Calculated properties

* Ruddlesden-Popper ZrBa2O4: PET-MAD-S 1.6 (machine-learned potential) unit-cell volume 236.7 Å³, number of atoms in the cell 14
* Bi2Te2S [R-3m, no. 166]: MACE-MPA-0+D3(BJ) (machine-learned potential) volume of the conventional unit cell (hexagonal axes, Z = 3) 464.0 Å³
* In6O8(O2) [P21/c]: DFT-r2SCAN cell volume (64 atoms) 818.6 Å³, volume per atom 12.79 Å³
* Ti6CN5 [P-6m2, no. 187]: DFT-HSE06 cell volume V 117.5 Å³, number of atoms in the cell 12
* GaV5B2 [I4/mcm, no. 140]: DFT-r2SCAN unit cell volume 365.8 Å³, number of atoms in the cell 32, volume per atom 11.43 Å³
* Pb2TlSb [P4/nmm, no. 129]: DFT-r2SCAN unit cell volume (8 atoms) 247.2 Å³
* wurtzite GaSb [P63mc]: DFT (LDA) cell volume (4 atoms) 112.4 Å³
* calcium ferrite (CaFe2O4) [C222_1, no. 20]: r2SCAN+U cell volume V 424.2 Å³, number of atoms in the cell 28, volume per atom 15.15 Å³
* ScBiTe3 [Pnma, no. 62]: r2SCAN+rVV10 volume of the conventional unit cell (Z = 4) 658.8 Å³
* MnNa2Ge2Se6 [I4/mcm, no. 140]: optB88-vdW cell volume 1159 Å³, number of atoms in the cell 44, volume per atom 26.34 Å³
* Sn4Pd3 [C2/m, no. 12]: DFT-PBEsol volume of the conventional unit cell (Z = 2) 290.8 Å³, volume per atom 20.77 Å³
* Ga10Fe2TaHf [I4/mmm, no. 139]: DFT-PBEsol cell volume V (28 atoms) 433.2 Å³